Computed values

Task: estimate the DFT-r2SCAN result for CaRhPtGe2 in I-4m2, no. 119.
Answer: interband imaginary permittivity ε″ at 3 eV 9.7 and interband imaginary permittivity ε″ at 5 eV 6.2

Task: estimate the DFT-r2SCAN result for Mg6ZnSn in Amm2, no. 38.
Answer: interband imaginary permittivity ε″ at 3 eV 5.6 and interband imaginary permittivity ε″ at 5 eV 1.0

Q: What does DFT-r2SCAN give for Mg3NiAl3Si2 in P-62m, no. 189?
A: The interband imaginary permittivity ε″ at 0.5 eV is 17, the interband imaginary permittivity ε″ at 0.75 eV is 22, the interband imaginary permittivity ε″ at 1 eV is 10, the interband imaginary permittivity ε″ at 1.25 eV is 13, the interband imaginary permittivity ε″ at 1.5 eV is 35 and the interband imaginary permittivity ε″ at 2 eV is 37.

Q: What does r²SCAN+rVV10 give for La2BiTe in R-3m?
A: The interband imaginary permittivity ε″ at 3 eV is 9.6 and the interband imaginary permittivity ε″ at 5 eV is 11.

Q: What does DFT-r2SCAN give for Ca3CuZn8 in R3m?
A: The interband imaginary permittivity ε″ at 3 eV is 7.9 and the interband imaginary permittivity ε″ at 5 eV is 4.1.

Q: What does DFT-r2SCAN give for Sr3Al4Sn2 in P-62m, no. 189?
A: The interband imaginary permittivity ε″ at 0.5 eV is 32, the interband imaginary permittivity ε″ at 0.75 eV is 28, the interband imaginary permittivity ε″ at 1 eV is 43, the interband imaginary permittivity ε″ at 1.25 eV is 37, the interband imaginary permittivity ε″ at 1.5 eV is 24 and the interband imaginary permittivity ε″ at 2 eV is 28.

Task: estimate the DFT-r2SCAN result for MgZnIn14 in P4/mmm, no. 123.
Answer: interband imaginary permittivity ε″ at 3 eV 3.8 and interband imaginary permittivity ε″ at 5 eV 0.82

Task: estimate the r²SCAN+rVV10 result for CaLa2CBi in P4/mmm.
Answer: interband imaginary permittivity ε″ at 3 eV 11 and interband imaginary permittivity ε″ at 5 eV 7.1

Q: What does DFT-r2SCAN give for Ba2MgPt2 in Ibam, no. 72?
A: The interband imaginary permittivity ε″ at 0.5 eV is 32, the interband imaginary permittivity ε″ at 0.75 eV is 20, the interband imaginary permittivity ε″ at 1 eV is 16, the interband imaginary permittivity ε″ at 1.25 eV is 13, the interband imaginary permittivity ε″ at 1.5 eV is 11 and the interband imaginary permittivity ε″ at 2 eV is 10.

Task: estimate the DFT-r2SCAN result for ZrMn2Ga5 in I4/mmm, no. 139.
Answer: interband imaginary permittivity ε″ at 3 eV 19 and interband imaginary permittivity ε″ at 5 eV 12

Q: What does DFT-r2SCAN give for PaPdP2 in I4/mmm, no. 139?
A: The interband imaginary permittivity ε″ at 0.5 eV is 22, the interband imaginary permittivity ε″ at 0.75 eV is 21, the interband imaginary permittivity ε″ at 1 eV is 28, the interband imaginary permittivity ε″ at 1.25 eV is 37, the interband imaginary permittivity ε″ at 1.5 eV is 30 and the interband imaginary permittivity ε″ at 2 eV is 25.

Task: estimate the DFT-r2SCAN result for Pd14AlSn in P4/mmm, no. 123.
Answer: interband imaginary permittivity ε″ at 0.5 eV 85, interband imaginary permittivity ε″ at 0.75 eV 57, interband imaginary permittivity ε″ at 1 eV 42, interband imaginary permittivity ε″ at 1.25 eV 33, interband imaginary permittivity ε″ at 1.5 eV 27 and interband imaginary permittivity ε″ at 2 eV 18

Task: estimate the DFT-r2SCAN result for Y2PdAu3Al4 in P-4m2.
Answer: interband imaginary permittivity ε″ at 3 eV 8.2 and interband imaginary permittivity ε″ at 5 eV 7.3

Q: What does DFT-r2SCAN give for LaCu2AlGe in P4/nmm, no. 129?
A: The interband imaginary permittivity ε″ at 3 eV is 12 and the interband imaginary permittivity ε″ at 5 eV is 9.6.

Task: estimate the r²SCAN+rVV10 result for TaWSe4 in P-6m2.
Answer: interband imaginary permittivity ε″ at 0.5 eV 3.3, interband imaginary permittivity ε″ at 0.75 eV 0.61, interband imaginary permittivity ε″ at 1 eV 0.93, interband imaginary permittivity ε″ at 1.25 eV 3.6, interband imaginary permittivity ε″ at 1.5 eV 4.7 and interband imaginary permittivity ε″ at 2 eV 3.7

Task: estimate the DFT-r2SCAN result for Ag3Zn in Pmmn, no. 59.
Answer: interband imaginary permittivity ε″ at 3 eV 2.1 and interband imaginary permittivity ε″ at 5 eV 4.0

Q: What does r²SCAN+rVV10 give for BiSb2Te3 in P-3m1, no. 164?
A: The interband imaginary permittivity ε″ at 0.5 eV is 20, the interband imaginary permittivity ε″ at 0.75 eV is 19, the interband imaginary permittivity ε″ at 1 eV is 22, the interband imaginary permittivity ε″ at 1.25 eV is 31, the interband imaginary permittivity ε″ at 1.5 eV is 46 and the interband imaginary permittivity ε″ at 2 eV is 60.

Q: What does DFT-r2SCAN give for CaCu9Al4 in I4/mcm?
A: The interband imaginary permittivity ε″ at 3 eV is 9.2 and the interband imaginary permittivity ε″ at 5 eV is 5.3.

Q: What does DFT-r2SCAN give for Ni3ZnB in P63/mmc?
A: The interband imaginary permittivity ε″ at 0.5 eV is 74, the interband imaginary permittivity ε″ at 0.75 eV is 60, the interband imaginary permittivity ε″ at 1 eV is 45, the interband imaginary permittivity ε″ at 1.25 eV is 31, the interband imaginary permittivity ε″ at 1.5 eV is 18 and the interband imaginary permittivity ε″ at 2 eV is 10.

Q: What does DFT-r2SCAN give for BaAg2 in I41/amd, no. 141?
A: The interband imaginary permittivity ε″ at 3 eV is 4.3 and the interband imaginary permittivity ε″ at 5 eV is 3.1.

Task: estimate the DFT-r2SCAN result for ScTiCu4ZnGa in P4/mmm, no. 123.
Answer: interband imaginary permittivity ε″ at 0.5 eV 38, interband imaginary permittivity ε″ at 0.75 eV 30, interband imaginary permittivity ε″ at 1 eV 28, interband imaginary permittivity ε″ at 1.25 eV 30, interband imaginary permittivity ε″ at 1.5 eV 21 and interband imaginary permittivity ε″ at 2 eV 12

Task: estimate the DFT-r2SCAN result for SrMnCoP2 in I-4m2, no. 119.
Answer: interband imaginary permittivity ε″ at 0.5 eV 16, interband imaginary permittivity ε″ at 0.75 eV 16, interband imaginary permittivity ε″ at 1 eV 15, interband imaginary permittivity ε″ at 1.25 eV 16, interband imaginary permittivity ε″ at 1.5 eV 15 and interband imaginary permittivity ε″ at 2 eV 11

Task: estimate the DFT-r2SCAN result for YTh2B6C3 in P6/mmm, no. 191.
Answer: interband imaginary permittivity ε″ at 3 eV 12 and interband imaginary permittivity ε″ at 5 eV 8.4

Task: estimate the r²SCAN+rVV10 result for Ag2MgCl5 in C2/m, no. 12.
Answer: interband imaginary permittivity ε″ at 3 eV 0.34 and interband imaginary permittivity ε″ at 5 eV 1.0

Task: estimate the DFT-r2SCAN result for Ti5Rh6Cu in Immm.
Answer: interband imaginary permittivity ε″ at 0.5 eV 50, interband imaginary permittivity ε″ at 0.75 eV 33, interband imaginary permittivity ε″ at 1 eV 31, interband imaginary permittivity ε″ at 1.25 eV 31, interband imaginary permittivity ε″ at 1.5 eV 28 and interband imaginary permittivity ε″ at 2 eV 22

Task: estimate the DFT-r2SCAN result for Y2AgGa in Amm2.
Answer: interband imaginary permittivity ε″ at 0.5 eV 44, interband imaginary permittivity ε″ at 0.75 eV 41, interband imaginary permittivity ε″ at 1 eV 34, interband imaginary permittivity ε″ at 1.25 eV 33, interband imaginary permittivity ε″ at 1.5 eV 21 and interband imaginary permittivity ε″ at 2 eV 14

Q: What does DFT-r2SCAN give for CaIrIn6 in P4/mmm, no. 123?
A: The interband imaginary permittivity ε″ at 0.5 eV is 60, the interband imaginary permittivity ε″ at 0.75 eV is 35, the interband imaginary permittivity ε″ at 1 eV is 32, the interband imaginary permittivity ε″ at 1.25 eV is 24, the interband imaginary permittivity ε″ at 1.5 eV is 15 and the interband imaginary permittivity ε″ at 2 eV is 25.

Task: estimate the DFT-r2SCAN result for Ca3LaMg4 in P4/mmm, no. 123.
Answer: interband imaginary permittivity ε″ at 0.5 eV 78, interband imaginary permittivity ε″ at 0.75 eV 36, interband imaginary permittivity ε″ at 1 eV 19, interband imaginary permittivity ε″ at 1.25 eV 16, interband imaginary permittivity ε″ at 1.5 eV 17 and interband imaginary permittivity ε″ at 2 eV 11

Q: What does DFT-r2SCAN give for Sr2Ni3PtSn4 in P-4m2, no. 115?
A: The interband imaginary permittivity ε″ at 3 eV is 7.4 and the interband imaginary permittivity ε″ at 5 eV is 6.9.

Task: estimate the DFT-r2SCAN result for Ce2MnN3 in Immm, no. 71.
Answer: interband imaginary permittivity ε″ at 0.5 eV 22, interband imaginary permittivity ε″ at 0.75 eV 13, interband imaginary permittivity ε″ at 1 eV 11, interband imaginary permittivity ε″ at 1.25 eV 8.3, interband imaginary permittivity ε″ at 1.5 eV 6.3 and interband imaginary permittivity ε″ at 2 eV 11

Task: estimate the DFT-r2SCAN result for Zr5SbAs2 in I4/mcm, no. 140.
Answer: interband imaginary permittivity ε″ at 3 eV 11 and interband imaginary permittivity ε″ at 5 eV 12

Q: What does DFT-r2SCAN give for Ti2Pt9Sn in P4/mmm, no. 123?
A: The interband imaginary permittivity ε″ at 3 eV is 26 and the interband imaginary permittivity ε″ at 5 eV is 7.4.